DFT results

r2SCAN+rVV10 predicts that Bi₄YLa₂Ca (P2/m, No. 10) has an average interband contribution to Im(ε) in the 800–2500 nm range of 16.
r2SCAN+rVV10 predicts that amorphous Si89Zr11 oxide (remark: a learned potential made the glass) has a density (d) of 2.481 g/cm^3, a Young's modulus E of 65.112 GPa, an average cation coordination number of 4.105, an average nearest-neighbor bond length of 1.669 angstrom and an E_form of -3.026 eV atom⁻¹.